First-principles data

rhombohedral arsenic selenide (R-3m) by r²SCAN+SOC -> valence spin splitting 0.00 meV, valence spin splitting coefficient α 0.00 eV Å, conduction spin splitting 0.00 meV, conduction spin splitting coefficient α 0.00 eV Å
orthorhombic Na3IBr2 (Immm) by r²SCAN+SOC -> valence spin splitting 0.00 meV, valence spin splitting coefficient α 0.00 eV Å, conduction spin splitting 0.00 meV, conduction spin splitting coefficient α 0.00 eV Å
monoclinic BeSnF4 (P2_1/m) by r²SCAN+SOC -> valence spin splitting 0.00 meV, valence spin splitting coefficient α 0.00 eV Å, conduction spin splitting 0.00 meV, conduction spin splitting coefficient α 0.00 eV Å
Ba3(PO4)2 (P21/c) by r²SCAN+SOC -> valence spin splitting 0.00 meV, valence spin splitting coefficient α 0.00 eV Å, conduction spin splitting 0.00 meV, conduction spin splitting coefficient α 0.00 eV Å
Li5BiO5 (C2/m) by r²SCAN+SOC -> valence spin splitting 0.00 meV, valence spin splitting coefficient α 0.00 eV Å, conduction spin splitting 0.00 meV, conduction spin splitting coefficient α 0.00 eV Å
monoclinic Na(NH3)2Br (C2/c) by r²SCAN+SOC -> valence spin splitting 0.00 meV, valence spin splitting coefficient α 0.00 eV Å, conduction spin splitting 0.00 meV, conduction spin splitting coefficient α 0.00 eV Å
Ba2BeH6 (P-3m1) by r²SCAN+SOC -> valence spin splitting 0.00 meV, valence spin splitting coefficient α 0.00 eV Å, conduction spin splitting 0.00 meV, conduction spin splitting coefficient α 0.00 eV Å
SrCuPS4 (I-4) by r²SCAN+SOC -> valence spin splitting 9 meV, conduction spin splitting 6 meV
monoclinic GeNTe (Cm) by r²SCAN+SOC -> valence spin splitting 0.00 meV, valence spin splitting coefficient α 0.07 eV Å, conduction spin splitting 3 meV
triclinic C16H18N2 (P-1) by r²SCAN+SOC -> valence spin splitting 0.00 meV, valence spin splitting coefficient α 0.00 eV Å, conduction spin splitting 0.00 meV, conduction spin splitting coefficient α 0.00 eV Å
tetragonal PbAu2Cl8 (I422) by r²SCAN+SOC -> valence spin splitting 30 meV, conduction spin splitting 15 meV, conduction spin splitting coefficient α 0.36 eV Å
Rb2K3AtO6 (C2/m) by r²SCAN+SOC -> valence spin splitting 0.00 meV, valence spin splitting coefficient α 0.00 eV Å, conduction spin splitting 0.00 meV, conduction spin splitting coefficient α 0.00 eV Å
Cd2SiAs4 (Pnma) by r²SCAN+SOC -> valence spin splitting 0.00 meV, valence spin splitting coefficient α 0.00 eV Å, conduction spin splitting 0.00 meV, conduction spin splitting coefficient α 0.00 eV Å
orthorhombic NaBaInSe3 (Cmcm) by r²SCAN+SOC -> valence spin splitting 0.00 meV, valence spin splitting coefficient α 0.00 eV Å, conduction spin splitting 0.00 meV, conduction spin splitting coefficient α 0.00 eV Å
orthorhombic BaAg2Pa2O7 (Immm) by r²SCAN+SOC -> valence spin splitting 0.00 meV, valence spin splitting coefficient α 0.00 eV Å, conduction spin splitting 0.00 meV, conduction spin splitting coefficient α 0.00 eV Å
tetragonal Cs2CeSe2Cl2 (I4/mmm) by r²SCAN+SOC -> valence spin splitting 0.00 meV, valence spin splitting coefficient α 0.00 eV Å, conduction spin splitting 0.00 meV, conduction spin splitting coefficient α 0.00 eV Å
monoclinic SnGeO3 (P2_1/c) by r²SCAN+SOC -> valence spin splitting 0.00 meV, valence spin splitting coefficient α 0.00 eV Å, conduction spin splitting 0.00 meV, conduction spin splitting coefficient α 0.00 eV Å
Li4AlRh3O8 (R-3m) by r²SCAN+SOC -> valence spin splitting 0.00 meV, valence spin splitting coefficient α 0.00 eV Å, conduction spin splitting 0.00 meV, conduction spin splitting coefficient α 0.00 eV Å
tetragonal Cs2CaNb2O7 (I4/mmm) by r²SCAN+SOC -> valence spin splitting 0.00 meV, valence spin splitting coefficient α 0.00 eV Å, conduction spin splitting 0.00 meV, conduction spin splitting coefficient α 0.00 eV Å
CaPdPt2O6 (Cmmm) by r²SCAN+SOC -> valence spin splitting 0.00 meV, valence spin splitting coefficient α 0.00 eV Å, conduction spin splitting 0.00 meV, conduction spin splitting coefficient α 0.00 eV Å
ilmenite silver antimonate by r²SCAN+SOC -> valence spin splitting 0.00 meV, valence spin splitting coefficient α 0.00 eV Å, conduction spin splitting 0.00 meV, conduction spin splitting coefficient α 0.00 eV Å
rhombohedral Ca3MgBr8 (R-3m) by r²SCAN+SOC -> valence spin splitting 0.00 meV, valence spin splitting coefficient α 0.00 eV Å, conduction spin splitting 0.00 meV, conduction spin splitting coefficient α 0.00 eV Å
monoclinic KScGeSe3 (P2_1/m) by r²SCAN+SOC -> valence spin splitting 0.00 meV, valence spin splitting coefficient α 0.00 eV Å, conduction spin splitting 0.00 meV, conduction spin splitting coefficient α 0.00 eV Å
ZrOTe (P4/nmm) by r²SCAN+SOC -> valence spin splitting 0.00 meV, valence spin splitting coefficient α 0.00 eV Å, conduction spin splitting 0.00 meV, conduction spin splitting coefficient α 0.00 eV Å
monoclinic antimony sulfide (P2_1/c) by r²SCAN+SOC -> valence spin splitting 0.00 meV, valence spin splitting coefficient α 0.00 eV Å, conduction spin splitting 0.00 meV, conduction spin splitting coefficient α 0.00 eV Å
Sr2CaSb2 (P-3m1) by r²SCAN+SOC -> valence spin splitting 0.00 meV, valence spin splitting coefficient α 0.00 eV Å, conduction spin splitting 0.00 meV, conduction spin splitting coefficient α 0.00 eV Å
cubic Cs2AgRhBr6 (Fm-3m) by r²SCAN+SOC -> valence spin splitting 0.00 meV, valence spin splitting coefficient α 0.00 eV Å, conduction spin splitting 0.00 meV, conduction spin splitting coefficient α 0.00 eV Å
tetragonal Rb3MgBr5 (I4/mcm) by r²SCAN+SOC -> valence spin splitting 0.00 meV, valence spin splitting coefficient α 0.00 eV Å, conduction spin splitting 0.00 meV, conduction spin splitting coefficient α 0.00 eV Å
orthorhombic RbAgAc2F8 (Pmmm) by r²SCAN+SOC -> valence spin splitting 0.00 meV, valence spin splitting coefficient α 0.00 eV Å, conduction spin splitting 0.00 meV, conduction spin splitting coefficient α 0.00 eV Å
orthorhombic SrAg2SiS4 (I222) by r²SCAN+SOC -> valence spin splitting 0.00 meV, conduction spin splitting 0.00 meV
tetragonal zirconium fluoride (I4_1/amd) by r²SCAN+SOC -> valence spin splitting 0.00 meV, valence spin splitting coefficient α 0.00 eV Å, conduction spin splitting 0.00 meV, conduction spin splitting coefficient α 0.00 eV Å
Na3AsOS3 (Cmc21) by r²SCAN+SOC -> valence spin splitting 0.00 meV, conduction spin splitting 0.00 meV